vdW-DF-C09 gives orthorhombic ordered Ba₀.₅Sr₀.₂₅Ca₀.₂₅S (Cmmm, orthorhombic) (remark: doubtful) an effective mass of electrons of 0.40 m_e.
DFT (PBEsol) gives rhombohedral LaNiCuGa (R3m, rhombohedral) (uniaxially strained by +3% along [11̄00]) a DOS near EF (about ±0.2 eV) of 0.705 states/eV per atom, an average Fermi velocity of 3.904 10⁵ m/s, an E(ε) − E(0) of 5.539 meV/atom and a tension-positive uniaxial stress of 3.185 GPa.
r2SCAN meta-GGA gives MgB4O7 (Cmcm) (at 300 K) a 3rd-order/2nd-order force ratio in percent for thermal displacements with classical statistics of 10, a Γ_4ph as a percentage of Γ_total for heat-carrying phonons of 2 and a Wigner coherence term as a percentage of total κL of 2.
r2SCAN meta-GGA gives tetragonal Mo₅CrGa₂ (P4̄m2, tetragonal) a ρλ along the worst axis of 17.4 ×10⁻¹⁶ Ω m² and a current spin polarization of 20 %.
r²SCAN+U gives Mn2Si(P2O7)2 (C2/c) a single-axis rms displacement u_rms (Mn, 298 K) of 0.090 angstrom, a single-axis rms displacement u_rms (Si, 298 K) of 0.070 angstrom, a single-axis rms displacement u_rms (P, 298 K) of 0.078 angstrom and a single-axis rms displacement u_rms (O, 298 K) of 0.105 angstrom.
r2SCAN meta-GGA predicts that Ti5Ga6 (Immm) has an electronic DOS at the Fermi energy of 0.50 per eV per atom.
r²SCAN+rVV10 predicts that orthorhombic inverse perovskite Sr₃SiO (evaluated at temperature T = 300 K) has a median mean free path of heat carriers of 7.7 nm, a median phonon group velocity (heat-carrying modes) of 2.1 km s⁻¹ and a τ_median of heat-conducting phonons of 4.5 ps.
r²SCAN + spin-orbit coupling predicts that monoclinic Cu₂ZnSnTe₂Se₂ (C2, monoclinic) (remark: The undoped crystal's own electrons and holes change the coefficient by 10 μV/K or more up to 10¹⁹ per cm³ at 300 K, up to 10²⁰ at 600 K and up to 10²⁰ at 900 K, and the second set's often at heavier doping and lower temperature too. Those values, of which some even have their sign reversed, hang on the gap, and on giving electrons and holes the same relaxation time. r2SCAN usually makes a gap too narrow. HSE06 gives these bands a gap of 0.50 eV) has an intrinsic conductivity normalised by the relaxation time τ at 300 K of 0.63 ×10¹⁸ per Ω m s, an intrinsic conductivity normalised by the relaxation time τ at 600 K of 2.6 ×10¹⁸ per Ω m s and an intrinsic conductivity normalised by the relaxation time τ at 900 K of 5.6 ×10¹⁸ per Ω m s.
r²SCAN+rVV10 predicts that bilayer VIrTe4 has a normal stiffness of 72.5 GPa/nm, a shear stiffness Ks of 23.6 GPa/nm and an interlayer gap between outermost atomic planes of 2.70 angstrom.
r2SCAN meta-GGA gives hexagonal SrScGa₄ (P6/mmm, hexagonal) a plasma frequency of 3.47 eV, an RMS Fermi velocity of 5.90 ×10⁵ m/s, a ρ·λ of 25.7 ×10⁻¹⁶ Ω m², a smallest intraband plasma frequency of 1.46 eV, a largest principal plasma frequency of 4.13 eV and a ρ × λ (best axis) of 18.6 ×10⁻¹⁶ Ω m².
r2SCAN meta-GGA gives a lithium interstitial in rhombohedral Ni₃Si₄ (R3̄m, rhombohedral) (remark: with one Ni atom pushed out of its site) a voltage on addition of one Li atom of 0.30 V and a volume occupied by a single inserted Li atom of 11.4 Å^3.
r2SCAN meta-GGA gives monoclinic Y₃Cu₃Si (C2/m, monoclinic) an absorptive part of the interband relative permittivity at 0.5 eV of 71, an absorptive part of the interband relative permittivity at 0.75 eV of 44, an absorptive part of the interband relative permittivity at 1 eV of 33, an absorptive part of the interband relative permittivity at 1.25 eV of 28, an absorptive part of the interband relative permittivity at 1.5 eV of 22 and an absorptive part of the interband relative permittivity at 2 eV of 14.